rVV10 gives Br [Pbcm] a cell volume V (8 atoms) of 247.5 Å³.

SCAN+rVV10 gives TaRh₂Zn [I4/mmm] a cell volume V (Z = 2) of 113.9 Å³.

r²SCAN predicts that Au5Sb [Cmmm] has a cell volume V of 225.4 Å³ and a number of formula units Z of 2.

HSE12 gives AgSnSiSe₄ [C2] a cell volume V of 412.0 Å³ and a number of atoms in the cell of 14.

GGA-PBE predicts that Ti4CoAl7 [Pmmm] (remark: not the ground state) has a cell volume V (Z = 1) of 185.0 Å³.

r²SCAN gives La₂ZnGa₂ [C2/m] a cell volume V (20 atoms) of 492.7 Å³.

r²SCAN predicts that Pt₅GeAs [P4/mmm] has a cell volume V of 111.9 Å³ and a number of formula units Z of 1.

PET-OMat-S+D3(BJ) (machine-learned potential) predicts that rhombohedral gallium(III) fluoride has a cell volume V (hexagonal axes, 24 atoms) of 286.2 Å³.

BEEF-vdW predicts that otavite (cadmium(II) carbonate) [R3̄c] has a cell volume V (hexagonal axes, 30 atoms) of 365.7 Å³ and a volume per atom of 12.19 Å³.

GGA-PBEsol gives CsNaMg₂As₂ [P4mm] a cell volume V of 169.9 Å³ and a number of formula units Z of 1.

GGA-PBEsol gives TaRuP [Pnma] a cell volume V (Z = 4) of 165.7 Å³ and a volume per atom of 13.81 Å³.

r²SCAN predicts that KPtF₆ (potassium hexafluoroplatinate(V)) [R3̄] has a cell volume V (hexagonal axes, 24 atoms) of 344.6 Å³.

r²SCAN+rVV10 predicts that HgBeSe₂ [R3m] has a cell volume V (hexagonal axes, Z = 3) of 269.8 Å³.

r²SCAN gives KCrSeS [R3m] a cell volume V (hexagonal axes, Z = 3) of 263.3 Å³.

rMS-RPBEl gives TiTaMnNi [F4̄3m] a cell volume V (Z = 4) of 219.9 Å³ and a volume per atom of 13.74 Å³.

r²SCAN predicts that BiSn₂Te₂ [R3m] has a cell volume V (hexagonal axes, Z = 3) of 477.6 Å³.

GGA-PBEsol gives calcium magnesium orthosilicate olivine a cell volume V of 339.1 Å³ and a number of formula units Z of 4.

r²SCAN+rVV10 predicts that ScGaSb₂ [P3m1] has a cell volume V of 2140 Å³ and a number of atoms in the cell of 80.

GGA-PBEsol gives GeSi₇ [Amm2] a cell volume V of 327.1 Å³ and a number of formula units Z of 2.

PET-OMAD-S (machine-learned potential) predicts that MgScInS₄ [Imma] has a cell volume V (28 atoms) of 600.5 Å³.

r²SCAN predicts that orthorhombic nickel monosilicide [Pnma] has a cell volume V of 95.12 Å³ and a number of formula units Z of 4.

LDA+SOC predicts that Pt (platinum) [P6₃/mmc] has a cell volume V (4 atoms) of 59.27 Å³ and a volume per atom of 14.82 Å³.

HSE06+D3(BJ) predicts that VReSe₄ [Cm] has a cell volume V (12 atoms) of 224.8 Å³ and a volume per atom of 18.74 Å³.

GGA-PBEsol predicts that TiMoN₂ [P3̄m1] has a cell volume V (4 atoms) of 38.45 Å³.

GGA-PBEsol gives A15 triniobium germanide a cell volume V of 132.6 Å³ and a number of formula units Z of 2.

r²SCAN gives Sr₂Pd₆Sb [C2/m] a cell volume V (18 atoms) of 362.5 Å³.

PBE+D4 gives 3C-carborundum a cell volume V of 81.86 Å³ and a number of formula units Z of 4.

GGA-PBEsol predicts that InAl₂N₃ [Imm2] has a cell volume V of 143.0 Å³ and a number of atoms in the cell of 12.

r²SCAN predicts that NbW [Cmmm] has a cell volume V (12 atoms) of 202.3 Å³.

GGA-PBEsol gives La₂Cu₂PbSn [P6̄m2] a cell volume V of 146.7 Å³, a number of formula units Z of 1 and a volume per atom of 24.46 Å³.

HSE gives BiMgZnSc3S8 [R3m] a cell volume V (hexagonal axes, Z = 3) of 931.1 Å³ and a volume per atom of 22.17 Å³.

HSE predicts that Na₂HgF₅ [P4/mmm] has a cell volume V (Z = 1) of 145.7 Å³.